NiPdSn₂Zr₂ (Pm) | DFT-r2SCAN | volume of the unit cell (24 atoms) 486.0 Å³
Cu₂RbS₄V (Ama2) | optB88-vdW | unit cell volume 725.1 Å³ | number of atoms in the cell 32 | volume per atom 22.66 Å³